Formula  Symmetry  Theory  Result
olivine-type Ca2GeS4  -  r2SCAN+rVV10  rms displacement of Ca along the a axis at 298 K 0.125 angstrom; rms vibrational amplitude of Ca in the b direction at 298 K 0.114 angstrom; r.m.s. amplitude of thermal vibration of Ca along the c-axis at T = 298 K 0.112 angstrom; rms displacement of Ge along the a axis at 298 K 0.105 angstrom; rms vibrational amplitude of Ge in the b direction at 298 K 0.103 angstrom; r.m.s. amplitude of thermal vibration of Ge along the c-axis at T = 298 K 0.086 angstrom
KNa2BO3  Pmmn  r2SCAN  rms displacement of B along the a axis at 298 K 0.094 angstrom; rms vibrational amplitude of B in the b direction at 298 K 0.097 angstrom; r.m.s. amplitude of thermal vibration of B along the c-axis at T = 298 K 0.094 angstrom; rms displacement of O along the a axis at 298 K 0.103 angstrom; rms vibrational amplitude of O in the b direction at 298 K 0.145 angstrom; r.m.s. amplitude of thermal vibration of O along the c-axis at T = 298 K 0.105 angstrom
orthorhombic barium yttrium silver telluride (BaYAgTe3)  Cmcm, #63  r2SCAN+rVV10  rms displacement of Y along the a axis at 298 K 0.101 angstrom; rms vibrational amplitude of Y in the b direction at 298 K 0.110 angstrom; r.m.s. amplitude of thermal vibration of Y along the c-axis at T = 298 K 0.104 angstrom; rms displacement of Te along the a axis at 298 K 0.104 angstrom; rms vibrational amplitude of Te in the b direction at 298 K 0.108 angstrom; r.m.s. amplitude of thermal vibration of Te along the c-axis at T = 298 K 0.107 angstrom
hexagonal potassium copper telluride (KCuTe)  P6_3/mmc, #194  r2SCAN+rVV10  r.m.s. amplitude of thermal vibration of K along the c-axis at T = 298 K 0.128 angstrom; rms displacement of K perpendicular to c at 298 K 0.140 angstrom; r.m.s. amplitude of thermal vibration of Cu along the c-axis at T = 298 K 0.141 angstrom; rms displacement of Cu perpendicular to c at 298 K 0.110 angstrom; r.m.s. amplitude of thermal vibration of Te along the c-axis at T = 298 K 0.140 angstrom; rms displacement of Te perpendicular to c at 298 K 0.092 angstrom
tetragonal AgCuHgSnTe4  I-4, #82  r2SCAN+rVV10  r.m.s. amplitude of thermal vibration of Ag along the c-axis at T = 298 K 0.195 angstrom; rms displacement of Ag perpendicular to c at 298 K 0.167 angstrom; r.m.s. amplitude of thermal vibration of Cu along the c-axis at T = 298 K 0.153 angstrom; rms displacement of Cu perpendicular to c at 298 K 0.150 angstrom; r.m.s. amplitude of thermal vibration of Hg along the c-axis at T = 298 K 0.172 angstrom; rms displacement of Hg perpendicular to c at 298 K 0.173 angstrom
orthorhombic barium copper tin selenide (BaCu2SnSe4)  Ama2, #40  r2SCAN+rVV10  rms displacement of Ba along the a axis at 298 K 0.110 angstrom; rms vibrational amplitude of Ba in the b direction at 298 K 0.104 angstrom; r.m.s. amplitude of thermal vibration of Ba along the c-axis at T = 298 K 0.126 angstrom; rms displacement of Cu along the a axis at 298 K 0.130 angstrom; rms vibrational amplitude of Cu in the b direction at 298 K 0.142 angstrom; r.m.s. amplitude of thermal vibration of Cu along the c-axis at T = 298 K 0.134 angstrom
inverse spinel NiMn2O4  Imma, #74  r2SCAN+U  rms displacement of Ni along the a axis at 298 K 0.067 angstrom; rms vibrational amplitude of Ni in the b direction at 298 K 0.067 angstrom; r.m.s. amplitude of thermal vibration of Ni along the c-axis at T = 298 K 0.069 angstrom; rms displacement of Mn along the a axis at 298 K 0.065 angstrom; rms vibrational amplitude of Mn in the b direction at 298 K 0.070 angstrom; r.m.s. amplitude of thermal vibration of Mn along the c-axis at T = 298 K 0.065 angstrom
triclinic SrZnNi(PO4)2  P-1, #2  r2SCAN+U  rms displacement of Ni along the a axis at 298 K 0.071 angstrom; rms vibrational amplitude of Ni in the b direction at 298 K 0.077 angstrom; r.m.s. amplitude of thermal vibration of Ni along the c-axis at T = 298 K 0.076 angstrom; rms displacement of P along the a axis at 298 K 0.064 angstrom; rms vibrational amplitude of P in the b direction at 298 K 0.073 angstrom; r.m.s. amplitude of thermal vibration of P along the c-axis at T = 298 K 0.072 angstrom
trigonal Sr2Zn2O2SeS  P3m1, #156  r2SCAN  r.m.s. amplitude of thermal vibration of Se along the c-axis at T = 298 K 0.100 angstrom; rms displacement of Se perpendicular to c at 298 K 0.091 angstrom; r.m.s. amplitude of thermal vibration of S along the c-axis at T = 298 K 0.100 angstrom; rms displacement of S perpendicular to c at 298 K 0.089 angstrom
double perovskite Sr2MnUO6  -  r2SCAN+U  rms displacement of U along the a axis at 298 K 0.061 angstrom; rms vibrational amplitude of U in the b direction at 298 K 0.061 angstrom; r.m.s. amplitude of thermal vibration of U along the c-axis at T = 298 K 0.061 angstrom; rms displacement of O along the a axis at 298 K 0.096 angstrom; rms vibrational amplitude of O in the b direction at 298 K 0.098 angstrom; r.m.s. amplitude of thermal vibration of O along the c-axis at T = 298 K 0.097 angstrom
hexagonal NaY3SiS7  P6_3, #173  r2SCAN  r.m.s. amplitude of thermal vibration of Na along the c-axis at T = 298 K 0.094 angstrom; rms displacement of Na perpendicular to c at 298 K 0.093 angstrom; r.m.s. amplitude of thermal vibration of Y along the c-axis at T = 298 K 0.095 angstrom; rms displacement of Y perpendicular to c at 298 K 0.087 angstrom; r.m.s. amplitude of thermal vibration of Si along the c-axis at T = 298 K 0.072 angstrom; rms displacement of Si perpendicular to c at 298 K 0.084 angstrom
monoclinic strontium iron iridium oxide (Sr6FeIr2O12)  C2/m, #12  r2SCAN+U  rms displacement of Ir along the a axis at 298 K 0.049 angstrom; rms vibrational amplitude of Ir in the b direction at 298 K 0.050 angstrom; r.m.s. amplitude of thermal vibration of Ir along the c-axis at T = 298 K 0.056 angstrom; rms displacement of O along the a axis at 298 K 0.097 angstrom; rms vibrational amplitude of O in the b direction at 298 K 0.097 angstrom; r.m.s. amplitude of thermal vibration of O along the c-axis at T = 298 K 0.092 angstrom